| compound | symmetry | method | result |
|---|---|---|---|
| Hf2IrCu | P21/m | DFT-r2SCAN | resistivity times mean free path along worst axis 21.9 ×10⁻¹⁶ Ω m² |
| Ba<sub>2</sub>Pd<sub>4</sub>AuSb<sub>3</sub> | P-4m2 | DFT-r2SCAN | resistivity times mean free path along worst axis 33.6 ×10⁻¹⁶ Ω m² |
| Hf<sub>2</sub>Cu<sub>3</sub>Ga<sub>4</sub> | Cmce | DFT-r2SCAN | resistivity times mean free path along worst axis 29.4 ×10⁻¹⁶ Ω m² |
| PaCo<sub>2</sub>Ir | P4/mmm | DFT-r2SCAN | resistivity times mean free path along worst axis 12.4 ×10⁻¹⁶ Ω m²; spin polarisation of current -26 % |
| Li<sub>2</sub>TiV<sub>3</sub>O<sub>8</sub> | R-3m | r²SCAN+U | resistivity times mean free path along worst axis 290 ×10⁻¹⁶ Ω m²; spin polarisation of current 100 % |
| Ba<sub>6</sub>Te<sub>3</sub>SeBr<sub>2</sub> | C2/m | r²SCAN+rVV10 | resistivity times mean free path along worst axis 37.6 ×10⁻¹⁶ Ω m² |
| Li<sub>13</sub>Cd<sub>3</sub> | Amm2 | DFT-r2SCAN | resistivity times mean free path along worst axis 16.0 ×10⁻¹⁶ Ω m² |
| AuZrTe<sub>2</sub> | Amm2 | r²SCAN+rVV10 | resistivity times mean free path along worst axis 124 ×10⁻¹⁶ Ω m² |
| TaAu3Zn2 | P4/mmm | DFT-r2SCAN | resistivity times mean free path along worst axis 17.8 ×10⁻¹⁶ Ω m² |
| Rb<sub>2</sub>TlNpSe<sub>4</sub> | P2/m | r²SCAN+rVV10 | resistivity times mean free path along worst axis 656 ×10⁻¹⁶ Ω m² |
| double perovskite BaPrMn<sub>2</sub>O<sub>6</sub> | - | r²SCAN+U | resistivity times mean free path along worst axis 31.0 ×10⁻¹⁶ Ω m²; spin polarisation of current 100 % |
| SrPd<sub>3</sub>As | P4/nmm | DFT-r2SCAN | resistivity times mean free path along worst axis 22.5 ×10⁻¹⁶ Ω m² |